PET-OMat-S (machine-learned potential) gives BC8 C a unit-cell volume (16 atoms) of 90.15 Å³.
GGA-PBEsol predicts that Ge5Se6 (C2/m) has a volume of the conventional unit cell of 479.7 Å³, a number of atoms in the cell of 22 and a volume per atom of 21.80 Å³.
r²SCAN gives MgAl2SnO6 (P-3m1) a volume of the unit cell of 112.7 Å³ and a number of formula units Z of 1.
HISS gives AlMnSi (I4mm) a unit cell volume (Z = 2) of 69.11 Å³.
LDA predicts that A15 IrNb3 has a volume of the unit cell of 131.2 Å³, a number of atoms in the cell of 8 and a volume per atom of 16.40 Å³.
MACE-MPA-0 (machine-learned potential) gives PbZn4SSe4 (R3m) a unit cell volume (hexagonal axes) of 618.5 Å³ and a number of atoms in the cell of 30.
LAK gives BiIn3Te2 (I4/mmm) a unit cell volume (12 atoms) of 398.9 Å³ and a volume per atom of 33.24 Å³.
GGA-PBE predicts that SnBi (I-4m2) has a cell volume of 126.5 Å³, a number of formula units Z of 2 and a volume per atom of 31.61 Å³.
LDA gives Kr (P63/mmc) a cell volume V (2 atoms) of 75.56 Å³ and a volume per atom of 37.78 Å³.
GGA-PBEsol gives Ge2IrMo (P2_1) a unit cell volume (Z = 2) of 119.0 Å³.
r2SCAN+U predicts that Cu3O12Se4Tl2 (P-1) has a volume of the conventional unit cell (Z = 1) of 325.1 Å³.
rVV10 predicts that GeSSe (Ima2) has a cell volume (Z = 4) of 333.8 Å³.
GGA-PBEsol gives Fe7Ni (Cmmm) a conventional cell volume of 173.4 Å³ and a number of formula units Z of 2.
GGA-PBE predicts that Si2Sn (P3m1) has a unit-cell volume (Z = 4) of 302.3 Å³.
r2SCAN+rVV10 gives GaS3Sc (Pnma) a cell volume of 451.0 Å³ and a number of atoms in the cell of 20.
HSE predicts that MnZnZr2 (P4/mmm) has a cell volume V of 69.10 Å³, a number of formula units Z of 1 and a volume per atom of 17.28 Å³.
r²SCAN predicts that Ca3Se4 (P-3m1) has a cell volume V of 194.5 Å³, a number of formula units Z of 1 and a volume per atom of 27.78 Å³.
r²SCAN gives GeLaPt2 (Pnma) a cell volume (Z = 4) of 319.5 Å³.
r²SCAN predicts that Fe12Sc (I4/mmm) has a conventional cell volume of 332.0 Å³, a number of atoms in the cell of 26 and a volume per atom of 12.77 Å³.
HSE gives Bi4Ca4Cl3IO8 (Cm) a volume of the unit cell (40 atoms) of 800.1 Å³.
r²SCAN gives Al6As6BSb (R3m) a unit cell volume (hexagonal axes) of 946.7 Å³, a number of atoms in the cell of 42 and a volume per atom of 22.54 Å³.
GGA-PBEsol predicts that C4GeSi5 (Imm2) has a volume of the unit cell of 236.3 Å³ and a number of formula units Z of 2.
PET-OMAD-S+D3(BJ) (machine-learned potential) gives Hf2S3Se3Ti (P1) a volume of the unit cell of 183.0 Å³ and a number of formula units Z of 1.
r2SCAN+U+rVV10 predicts that I4In2Mn (P2_1/m) has a unit cell volume of 550.3 Å³, a number of formula units Z of 2 and a volume per atom of 39.31 Å³.